Calculated properties

We ran r2SCAN+rVV10 on tetragonal SrO2(001) grown on trigonal Ge2Sb2Te5(0001) and found that its work of separation is 0.352 J/m², its shortest distance across is 3.29 Å and its interface dipole is -0.142 eV.
We ran r2SCAN on LaIrSbO6 [P312, No. 149] (biaxial ε∥ = -3%, (0001) plane) and found that its strain normal to the (0001) plane is 3.913 %.
When PdP3O9 [P-1, No. 2] is calculated with r2SCAN (remark: without LO-TO splitting), the top optical phonon is 1240 cm⁻¹.
When a H interstitial defect in Cu2CdSiS4 [I-42m, No. 121] is calculated with the study of a defect (r2SCAN, against HSE06's band edges), the defect's formation energy in mid-gap, under the growth that favours it is 1.91 eV.